Task: estimate the r2SCAN meta-GGA result for barium platinum gallium silicide (BaPt3GaSi) (space group Cmcm).
Answer: energy above hull 77 meV/atom, cohesive energy 5.28 eV/atom, states at Fermi level 0.30 per eV per atom, unenhanced Sommerfeld coefficient 4.20 mJ/(mol K²), density 10.26 g/cm³ and formation energy with spin-orbit coupling -0.805 eV/atom

Task: estimate the r2SCAN meta-GGA result for calcium vanadium platinum phosphide (Ca2VPt7P3) (space group I-4m2).
Answer: energy above hull 0.0 meV/atom, cohesive energy 5.46 eV/atom, states at Fermi level 0.39 per eV per atom, unenhanced Sommerfeld coefficient 12.1 mJ/(mol K²), density 12.12 g/cm³ and formation energy with spin-orbit coupling -0.913 eV/atom

Task: estimate the r2SCAN meta-GGA result for scandium nickel antimonide (ScNi2Sb2) (space group P4/nmm).
Answer: energy above hull 281 meV/atom, cohesive energy 4.10 eV/atom, states at Fermi level 0.48 per eV per atom, unenhanced Sommerfeld coefficient 5.65 mJ/(mol K²), density 7.20 g/cm³ and formation energy with spin-orbit coupling -0.409 eV/atom

Q: What does r2SCAN meta-GGA give for yttrium cobalt carbide (Y2CoC4) (space group Ibam)?
A: The energy above hull is 30 meV/atom, the cohesive energy is 6.57 eV/atom, the states at Fermi level is 0.21 per eV per atom, the unenhanced Sommerfeld coefficient is 3.43 mJ/(mol K²) and the density is 5.24 g/cm³.

Task: estimate the r2SCAN meta-GGA result for HfTaNb4 intermetallic (space group C2/m).
Answer: energy above hull 42 meV/atom, cohesive energy 6.64 eV/atom, states at Fermi level 1.58 per eV per atom, unenhanced Sommerfeld coefficient 22.38 mJ/(mol K²), density 10.86 g/cm³ and formation energy with spin-orbit coupling 0.035 eV/atom

Task: estimate the r2SCAN meta-GGA result for RhPt2Zn3 intermetallic (space group P4/mmm).
Answer: energy above hull 22 meV/atom, cohesive energy 4.11 eV/atom, states at Fermi level 0.20 per eV per atom, unenhanced Sommerfeld coefficient 2.88 mJ/(mol K²), density 13.83 g/cm³ and formation energy with spin-orbit coupling -0.553 eV/atom

Q: What does r2SCAN meta-GGA give for VFe2Ni intermetallic (space group R-3m)?
A: The energy above hull is 117 meV/atom, the cohesive energy is 4.70 eV/atom, the states at Fermi level is 0.59 per eV per atom, the unenhanced Sommerfeld coefficient is 5.56 mJ/(mol K²) and the density is 7.83 g/cm³.

Task: estimate the r2SCAN meta-GGA result for Sc3CBi (space group Pm-3m).
Answer: energy above hull 0.0 meV/atom, cohesive energy 5.16 eV/atom, states at Fermi level 0.63 per eV per atom, unenhanced Sommerfeld coefficient 7.45 mJ/(mol K²), density 6.23 g/cm³ and formation energy with spin-orbit coupling -0.743 eV/atom

Q: What does r2SCAN meta-GGA give for YScCTe (space group P-6m2)?
A: The energy above hull is 65 meV/atom, the cohesive energy is 5.54 eV/atom, the states at Fermi level is 0.14 per eV per atom, the unenhanced Sommerfeld coefficient is 1.32 mJ/(mol K²), the density is 5.58 g/cm³ and the formation energy with spin-orbit coupling is -1.028 eV/atom.

Q: What does r2SCAN meta-GGA give for LaMg5 (space group Cmmm)?
A: The energy above hull is 81 meV/atom, the cohesive energy is 2.12 eV/atom, the states at Fermi level is 0.62 per eV per atom, the unenhanced Sommerfeld coefficient is 8.70 mJ/(mol K²) and the density is 2.79 g/cm³.

Task: estimate the r2SCAN meta-GGA result for lanthanum platinum phosphide (LaPtP) (space group P6_3/mmc).
Answer: energy above hull 0.0 meV/atom, cohesive energy 5.89 eV/atom, states at Fermi level 0.28 per eV per atom, unenhanced Sommerfeld coefficient 2.01 mJ/(mol K²), density 9.52 g/cm³ and formation energy with spin-orbit coupling -1.537 eV/atom

Task: estimate the r2SCAN meta-GGA result for Sc2NS (space group R-3m).
Answer: energy above hull 44 meV/atom, cohesive energy 6.06 eV/atom, states at Fermi level 0.36 per eV per atom, unenhanced Sommerfeld coefficient 3.40 mJ/(mol K²) and density 3.94 g/cm³

Task: estimate the r2SCAN meta-GGA result for dysprosium platinum germanide (DyPt2Ge2) (space group I4/mmm) (remark: 4f levels left out).
Answer: energy above hull 89 meV/atom, states at Fermi level 0.47 per eV per atom, unenhanced Sommerfeld coefficient 5.60 mJ/(mol K²), density 12.58 g/cm³ and formation energy with spin-orbit coupling -0.836 eV/atom

Task: estimate the r2SCAN meta-GGA result for Hf3Ni12Ga (space group P4/mmm).
Answer: energy above hull 12 meV/atom, cohesive energy 5.29 eV/atom, states at Fermi level 0.34 per eV per atom, unenhanced Sommerfeld coefficient 12.8 mJ/(mol K²), density 11.14 g/cm³ and formation energy with spin-orbit coupling -0.438 eV/atom

Q: What does r2SCAN meta-GGA give for Ag8Zn4Ga intermetallic (space group C2/m)?
A: The energy above hull is 33 meV/atom, the cohesive energy is 2.44 eV/atom, the states at Fermi level is 0.26 per eV per atom, the unenhanced Sommerfeld coefficient is 7.9 mJ/(mol K²) and the density is 9.43 g/cm³.

Q: What does r2SCAN+rVV10 give for half-Heusler YPtBi?
A: The energy above hull is 0.0 meV/atom, the cohesive energy is 5.49 eV/atom, the states at Fermi level is 0.01 per eV per atom, the unenhanced Sommerfeld coefficient is 0.06 mJ/(mol K²), the density is 11.01 g/cm³ and the formation energy with spin-orbit coupling is -1.096 eV/atom.